Calculated properties

We ran PET-MAD-S 1.6 (machine-learned potential) on In2GaF6 (C2/m) and found that its cell volume V is 258.6 Å³ and its number of atoms in the cell is 18.
We ran r²SCAN on tetragonal AlCrMn (#107) and found that its unit cell volume (Z = 2) is 70.64 Å³.
We ran r2SCAN+rVV10 on shcherbinaite (O5V2) and found that its unit cell volume is 172.6 Å³ and its number of formula units Z is 2.
We ran BLYP on hexagonal BaY (#187) and found that its cell volume V is 85.77 Å³ and its number of atoms in the cell is 2.
We ran GGA-PBE on shandite-type Pb2Rh3Se2 and found that its volume of the conventional unit cell (hexagonal axes, 21 atoms) is 443.7 Å³ and its volume per atom is 21.13 Å³.
When hexagonal CsO2Y (#194) is calculated with LDA+U, the unit cell volume is 155.4 Å³ and the number of formula units Z is 2.
We ran r²SCAN on rhombohedral C2Ge5Si4Sn3 (#160) and found that its volume of the unit cell (hexagonal axes) is 875.7 Å³ and its number of formula units Z is 3.
We ran r2SCAN+U on triclinic BaF7LaMn (#2) and found that its cell volume V is 596.0 Å³ and its number of atoms in the cell is 40.
We ran GGA-PBEsol on tetragonal FeZr3 (#123) and found that its volume of the conventional unit cell (Z = 1) is 74.58 Å³.
We ran HSE06 on monoclinic HgMg3S2Te2 (#8) and found that its unit cell volume is 453.3 Å³, its number of formula units Z is 2 and its volume per atom is 28.33 Å³.
We ran GGA-PBEsol on tetragonal CdMgTe2 (#115) and found that its unit cell volume (4 atoms) is 134.3 Å³.
We ran r2SCAN+rVV10 on rhombohedral LiSe2Sm (#166) and found that its cell volume (hexagonal axes, Z = 3) is 286.4 Å³.
We ran PBEsol+D3(BJ) on monoclinic GeLi2S3 (#9) and found that its volume of the unit cell is 465.1 Å³ and its number of atoms in the cell is 24.
We ran r²SCAN on rhombohedral In2SeTe2 (#166) and found that its cell volume V (hexagonal axes, 15 atoms) is 458.2 Å³.
We ran LDA on ZrTi3Si4 (Pm) and found that its unit cell volume is 119.5 Å³ and its number of formula units Z is 1.
We ran r²SCAN on triclinic PS6Tl3 (#1) and found that its volume of the conventional unit cell is 300.5 Å³, its number of atoms in the cell is 10 and its volume per atom is 30.05 Å³.